First-principles data

Q: What does r²SCAN+U give for K2Pu3O8(TeO3)2 (P-1)?
A: The K 3p orbital occupancy per atom is 6.0, the occupied K 3p band center relative to the valence band maximum is -11.81 eV, the Pu 6d orbital occupancy per atom is 1.6, the occupied Pu 6d band center relative to the valence band maximum is -3.77 eV, the Pu 5f orbital occupancy per atom is 4.8 and the occupied Pu 5f band center relative to the valence band maximum is -2.13 eV.

Task: estimate the r2SCAN result for orthorhombic Pd₂CuIn (No. 59).
Answer: In 5p orbital occupancy per atom 2.2 and barycentre of the filled part of the In 5p band referenced to the Fermi energy -3.71 eV

Task: estimate the r2SCAN result for Mg5ZnO6 (C2/m).
Answer: Zn 3d orbital occupancy per atom 9.9, occupied Zn 3d band center relative to the valence band maximum -4.39 eV, O 2p orbital occupancy per atom 5.5 and occupied O 2p band center relative to the valence band maximum -2.28 eV

Q: What does r²SCAN+rVV10 give for rhombohedral Ba₈Pt₃As (No. 166)?
A: The As 4p orbital occupancy per atom is 5.0 and the barycentre of the filled part of the As 4p band referenced to the Fermi energy is -1.97 eV.

Q: What does r²SCAN+U give for tetragonal NpMo₂O₆ (No. 136)?
A: The O 2p orbital occupancy per atom is 4.8 and the barycentre of the filled part of the O 2p band referenced to the Fermi energy is -4.50 eV.

Task: estimate the r²SCAN+rVV10 result for Rb2Y2ZrS6 (C2/m).
Answer: Rb 4p orbital occupancy per atom 6.0, occupied Rb 4p band center relative to the valence band maximum -10.13 eV, Y 4d orbital occupancy per atom 1.8, Zr 4d orbital occupancy per atom 2.5, S 3p orbital occupancy per atom 4.9 and occupied S 3p band center relative to the valence band maximum -1.64 eV

Task: estimate the r2SCAN result for BaIrF6 (R-3m).
Answer: Ba 5p orbital occupancy per atom 6.0, occupied Ba 5p band center relative to the valence band maximum -11.13 eV, Ir 5d orbital occupancy per atom 6.4, occupied Ir 5d band center relative to the valence band maximum -3.27 eV, F 2p orbital occupancy per atom 5.6 and occupied F 2p band center relative to the valence band maximum -4.53 eV

Q: What does r2SCAN give for orthorhombic La₃Rh₂Ge₃ (No. 63)?
A: The La 5d orbital occupancy per atom is 2.1, the barycentre of the filled part of the La 5d band referenced to the Fermi energy is -2.23 eV, the La 4f orbital occupancy per atom is 0.2, the barycentre of the filled part of the La 4f band referenced to the Fermi energy is -1.60 eV, the Rh 4d orbital occupancy per atom is 8.3 and the barycentre of the filled part of the Rh 4d band referenced to the Fermi energy is -2.54 eV.

Q: What does r2SCAN give for tetragonal Nb₂WB₂ (No. 127)?
A: The Nb 4d orbital occupancy per atom is 4.1, the barycentre of the filled part of the Nb 4d band referenced to the Fermi energy is -3.32 eV, the W 5d orbital occupancy per atom is 4.8, the barycentre of the filled part of the W 5d band referenced to the Fermi energy is -2.92 eV, the B 2p orbital occupancy per atom is 2.5 and the barycentre of the filled part of the B 2p band referenced to the Fermi energy is -3.93 eV.

Task: estimate the r2SCAN result for La2GaSn (Amm2).
Answer: La 5d orbital occupancy per atom 2.1, barycentre of the filled part of the La 5d band referenced to the Fermi energy -1.53 eV, La 4f orbital occupancy per atom 0.1, barycentre of the filled part of the La 4f band referenced to the Fermi energy -1.23 eV, Ga 4s orbital occupancy per atom 1.2 and barycentre of the filled part of the Ga 4s band referenced to the Fermi energy -5.87 eV

Q: What does r²SCAN+rVV10 give for monoclinic K₃MnPu₂Se₆ (No. 12)?
A: The K 3p orbital occupancy per atom is 6.0, the barycentre of the filled part of the K 3p band referenced to the Fermi energy is -14.11 eV, the Mn 3d orbital occupancy per atom is 5.3, the barycentre of the filled part of the Mn 3d band referenced to the Fermi energy is -3.32 eV, the Pu 6d orbital occupancy per atom is 2.2 and the Pu 5f orbital occupancy per atom is 5.2.

Q: What does r²SCAN+U give for monoclinic Cs₂VH₄F₁₀ (No. 14)?
A: The F 2p orbital occupancy per atom is 5.6 and the occupied F 2p band center relative to the valence band maximum is -3.88 eV.

Task: estimate the r2SCAN result for monoclinic Ba₂Pd₆SbTe (No. 12).
Answer: Ba 5p orbital occupancy per atom 6.0, barycentre of the filled part of the Ba 5p band referenced to the Fermi energy -13.80 eV, Pd 4d orbital occupancy per atom 9.5, barycentre of the filled part of the Pd 4d band referenced to the Fermi energy -2.77 eV, Sb 5s orbital occupancy per atom 1.5 and barycentre of the filled part of the Sb 5s band referenced to the Fermi energy -10.36 eV

Task: estimate the r²SCAN+U result for rhombohedral Cs₃Np₂Br₉ (No. 167).
Answer: Cs 5p orbital occupancy per atom 6.0, occupied Cs 5p band center relative to the valence band maximum -7.92 eV, Np 6d orbital occupancy per atom 1.8, Np 5f orbital occupancy per atom 4.2, occupied Np 5f band center relative to the valence band maximum -0.22 eV and Br 4p orbital occupancy per atom 5.5

Q: What does r2SCAN give for monoclinic CsSrNbO₄ (No. 11)?
A: The Cs 5p orbital occupancy per atom is 5.9, the occupied Cs 5p band center relative to the valence band maximum is -6.35 eV, the Nb 4d orbital occupancy per atom is 2.7, the occupied Nb 4d band center relative to the valence band maximum is -2.30 eV, the O 2p orbital occupancy per atom is 5.0 and the occupied O 2p band center relative to the valence band maximum is -1.15 eV.

Task: estimate the r2SCAN result for tetragonal Pd₂AuSb (No. 123).
Answer: Pd 4d orbital occupancy per atom 9.4, barycentre of the filled part of the Pd 4d band referenced to the Fermi energy -2.88 eV, Au 5d orbital occupancy per atom 9.7, barycentre of the filled part of the Au 5d band referenced to the Fermi energy -4.29 eV, Sb 5s orbital occupancy per atom 1.7 and barycentre of the filled part of the Sb 5s band referenced to the Fermi energy -9.36 eV